DFT results

crystal  symmetry  system  method  remark  result
rhombohedral ordered GeTe0.75Se0.25  R3m, no. 160  Se_Te center, in the growth limit that most favours this defect  r2SCAN+rVV10 with HSE06 band edges  -  midgap formation energy 0.21 eV
Ca6HfS8  Fm-3m  -3% uniaxial strain along [111]  HSE06  -  theoretical direct gap E_g,dir 3.128 eV; hole effective mass m_h* harmonically averaged over directions 0.632 m_0; E(ε) − E(0) 5.626 meV/atom; σ_uniaxial (tensile > 0) -2.353 GPa
tetragonal MoPt5Zn4  P4/mmm, no. 123  -  r2SCAN  -  theoretical E_g (with SOC) 0.00 eV
tetragonal Ruddlesden–Popper Ca3Mn2O7  -  -  HSE06  -  largest sphere-integrated Mn moment magnitude 2.50 μB
triclinic C2H6N4S  P-1, no. 2  -  r2SCAN+rVV10  -  elastic stiffness C11 13.9 GPa; elastic stiffness C12 9.3 GPa; elastic stiffness C13 10.0 GPa; elastic stiffness C22 26.9 GPa; elastic stiffness C23 15.8 GPa; elastic stiffness C33 30.6 GPa
CaNiGa2  Cmcm  -  r2SCAN  -  highest phonon frequency ω_max 243 1/cm; first moment of the normalized phonon density of states 156 1/cm; Debye temperature from the mean phonon frequency 300 K; max. phononic bandgap width 0 1/cm; ZPE 29.0 meV/atom; constant-volume specific heat (Cv, 298 K) 0.398 kJ/(kg K)
zinc blende CdO  -  -  r2SCAN  -  number of electrons in occupied 4d states per Cd atom 9.9; barycentre of the filled part of the Cd 4d band referenced to the valence band edge E_v -6.52 eV; number of electrons in occupied 2p states per O atom 5.3; barycentre of the filled part of the O 2p band referenced to the valence band edge E_v -1.97 eV
rhombohedral Fr6PoO6  R-3, no. 148  -  r2SCAN+rVV10  -  energy above the ground-state hull 0.0 meV/atom; density 8.20 g/cm^3; formation enthalpy with spin-orbit coupling -1.292 eV/atom
hexagonal AsSe  P63/mmc, no. 194  at a pressure of 4.5 GPa  r2SCAN  -  avg. Fermi velocity v_F 6.171 10⁵ m/s
Pm-3m CoGa(110) on P-1 Fe3Al2Si3(001)  -  -  r2SCAN+rVV10  this method failed a lab check: work of separation  work of separation W_sep 3.30 J m⁻²
monoclinic Ba2SrIr2O9  Cm, no. 8  -  HSE06  the magnetic order is undecided  largest atom-resolved magnetic moment 1.06 μB; saturation magnetization 0.00 T; energy of the lowest non-ferromagnetic order relative to the ferromagnetic state -27 meV per magnetic atom
tetragonal CdBe3Te4  I-42m, no. 121  carriers: holes  PBEsol, with the gap widened to HSE06's  -  high-frequency dielectric constant with the band gap corrected to the HSE06 value 7.1; static dielectric constant ε_0 with a scissor correction to the HSE06 gap 8.9
orthorhombic Y6Ru5Rh  Immm, no. 71  -  r2SCAN  -  elastic stiffness C44 40.0 GPa; elastic stiffness C55 72.6 GPa; elastic stiffness C66 40.0 GPa
rhombohedral LaRh6Ga12  R-3m, no. 166  -  r2SCAN  -  Im ε_inter at ħω = 0.5 eV 71; Im ε_inter at ħω = 0.75 eV 40; Im ε_inter at ħω = 1 eV 35; Im ε_inter at ħω = 1.25 eV 31; Im ε_inter at ħω = 1.5 eV 23; Im ε_inter at ħω = 2 eV 18
tetragonal TiNbVBi  I4/mmm, no. 139  -1% biaxial strain parallel to (100)  r2SCAN  -  softest optical mode frequency at q = 0 (negative if unstable) 75.02 1/cm
hexagonal TiNi7  P-6m2, no. 187  -  vdW-DF2  -  density of states within about 0.2 eV of the Fermi energy 1.494 states/eV per atom; spin polarisation of the electronic states near the Fermi level -43.64 %; maximum atom-resolved spin moment 0.277 μB
orthorhombic ZrMnSi (210) surface  Pnma, no. 62  -  r2SCAN  -  surface energy σ 1.89 J m⁻²
orthorhombic TiNbP  Pnma, no. 62  -  r2SCAN  -  number of electrons in occupied 3d states per Ti atom 2.9; occupied Ti 3d band center relative to the Fermi level -2.06 eV; number of electrons in occupied 4d states per Nb atom 4.5; occupied Nb 4d band center relative to the Fermi level -2.78 eV; number of electrons in occupied 3p states per P atom 3.7; occupied P 3p band center relative to the Fermi level -4.76 eV
Zn8Se7S  F-43m  -  r2SCAN  -  principal component of the electric field gradient at the sulfur site 0.00 ×10²¹ V/m²
tetragonal Na2ScH5  P4/mmm, no. 123  -  PBEsol  -  mean atomic volume 15.7 A^3/atom
hexagonal KZnAs (11-22) surface  P-6m2, no. 187  -  r2SCAN+rVV10  -  surface energy σ 0.57 J m⁻²
Ba3YMo2O9  Cm  -  r2SCAN+U shifted to the HSE06 gap  -  theoretical absorption edge offset above E_g 0.26 eV; absorption threshold for vertical transitions at α = 10 μm⁻¹ 1.79 eV; direct absorption coefficient at 589 nm 32 per μm; maximum theoretical PV efficiency for a 0.5-micrometer-thick absorber (direct absorption only) 22.6 %
CoPt6Ga  P4/mmm  -  r2SCAN  -  principal component of the electric field gradient at the cobalt site -3.92 ×10²¹ V/m²; EFG asymmetry parameter η at the Co site 0.00; absolute value of eQV_zz/h at the cobalt nucleus 39.8 MHz; highest Co NQR frequency 8.53 MHz; EFG asymmetry parameter η at the Ga site 0.00
Zr4Rh7Si6  Im-3m  -  r2SCAN  metallic, and in good metals electrons carry most of the heat  B/G ratio 1.90; P-wave velocity V_P 6.49 km s⁻¹; shear wave velocity 3.61 km s⁻¹; average sound speed v_avg 4.02 km s⁻¹; Debye temperature T_D 482 K; κ_min 1.2 W/m-K